| Formula | Space group | Functional | Remark | Result |
|---|---|---|---|---|
| BaSr2CoSi2O8 | P-3m1 | rigid-ion Morse (force field) | - | unit cell volume (Z = 1) 190.5 Å³ |
| LuAlO3 | R3c | PBEsol | - | unit cell volume (hexagonal axes) 300.8 Å³; number of formula units Z 6; volume per atom 10.03 Å³ |
| BaAg2SiS4 | I222 | PET-MAD-S 1.6+D3(BJ) (machine-learned potential) | - | unit cell volume 360.1 Å³; number of formula units Z 2 |
| FeB-type TiSi | Pnma | r2SCAN | - | unit cell volume (Z = 4) 117.9 Å³ |
| ZrWAlC | P-3m1 | PBEsol | - | unit cell volume (8 atoms) 118.9 Å³ |
| HfNbZnIn | P4mm | HSE06 | - | unit cell volume 74.44 Å³; number of atoms in the cell 4; volume per atom 18.61 Å³ |
| Cd7ZnTe8 | F-43m | r2SCAN+rVV10 | - | unit cell volume 2159 Å³; number of formula units Z 4; volume per atom 33.73 Å³ |
| Cs3KCd2Cl8 | P-3m1 | r2SCAN+rVV10 | - | unit cell volume (14 atoms) 487.5 Å³ |
| TbFeC2 | Amm2 | r2SCAN | - | unit cell volume (Z = 2) 100.2 Å³ |
| CsMg3ZnPAs2 | Pmm2 | LDA | - | unit cell volume (Z = 1) 189.4 Å³ |
| Zr15SnO32 | P1 | r2SCAN | - | unit cell volume 566.9 Å³; number of atoms in the cell 48; volume per atom 11.81 Å³ |
| BAl7N8 | P3m1 | PET-OMat-S (machine-learned potential) | - | unit cell volume 161.5 Å³; number of formula units Z 1 |
| murdochite-type Ni6MnO8 | Fm-3m | PBE | not the ground state | unit cell volume 592.0 Å³; number of atoms in the cell 60 |
| KBiHf2O6 | Pmm2 | PBEsol | - | unit cell volume 138.9 Å³; number of formula units Z 1 |
| Pb3ZnSTe2Se | Pm | PBEsol | - | unit cell volume (Z = 1) 236.4 Å³ |
| Cu4Mg2TiSnS2Te6 | Cm | r2SCAN | - | unit cell volume (32 atoms) 854.4 Å³ |
| SrCa3Sn2 | Pmc21 | r2SCAN | - | unit cell volume (12 atoms) 402.7 Å³; volume per atom 33.56 Å³ |
| Sr2NiMoO6 | I4/m | PBE | - | unit cell volume 247.4 Å³; number of atoms in the cell 20 |
| ZrMnCoGe | F-43m | GAM | - | unit cell volume (16 atoms) 217.3 Å³ |
| BaSrAu2P2 | Imm2 | SOGGA | - | unit cell volume 559.9 Å³; number of formula units Z 4 |
| La2Cu3Si | Pmm2 | N12 | - | unit cell volume (6 atoms) 123.5 Å³ |
| B8 AlP | - | LDA | - | unit cell volume (Z = 2) 62.55 Å³ |
| Ta3Pb3C4Ge2 | P3m1 | r2SCAN+rVV10 | - | unit cell volume 227.2 Å³; number of atoms in the cell 12 |
| Ba2MgUO6 | Fm-3m | r2SCAN+rVV10 | - | unit cell volume 583.6 Å³; number of formula units Z 4 |